| formula | symmetry | functional | remark | result |
|---|---|---|---|---|
| OsLa3 | Pnma, #62 | r2SCAN meta-GGA | - | unit-cell volume (16 atoms) 501.6 Å³ |
| Al2PtIr | Cmmm, #65 | r2SCAN+SOC | - | unit-cell volume (8 atoms) 111.2 Å³ |
| Eu (europium) | P63/mmc, #194 | DFT (PBEsol) | - | unit-cell volume 76.21 Å³; number of atoms in the cell 2 |
| Zn2Pt3Ta | P4/mmm, #123 | r2SCAN meta-GGA | - | unit-cell volume 89.04 Å³; number of atoms in the cell 6 |
| ScGaN2 | P4/mmm | DFT (PBEsol) | - | unit-cell volume 41.70 Å³; number of formula units Z 1; volume per atom 10.43 Å³ |
| Sn4PtIr3Mn4 | P-43m, #215 | DFT (PBEsol) | not the ground state | unit-cell volume 224.5 Å³; number of atoms in the cell 12 |
| Ru3MnTi2 | P4/mmm, #123 | DFT (PBEsol) | - | unit-cell volume 82.45 Å³; number of formula units Z 1; volume per atom 13.74 Å³ |
| Au2K2GeSe4 | Fddd, #70 | SevenNet-l3i5+D3(BJ) (machine-learned potential) | - | unit-cell volume 1992 Å³; number of formula units Z 8 |
| BiCrO3 (bismuth chromite) | R3c, #161 | r2SCAN+U | - | unit-cell volume (hexagonal axes, Z = 6) 358.8 Å³; volume per atom 11.96 Å³ |
| MoVS2Se2 | P-6m2, #187 | PBE+D3(BJ) | - | unit-cell volume (Z = 1) 109.1 Å³ |
| Zn4IrMn | C2/m, #12 | HSE06 hybrid DFT | - | unit-cell volume 169.9 Å³; number of atoms in the cell 12 |
| Ba3SiO5 | P-43m | PBEsol+D4 | - | unit-cell volume 159.5 Å³; number of atoms in the cell 9; volume per atom 17.72 Å³ |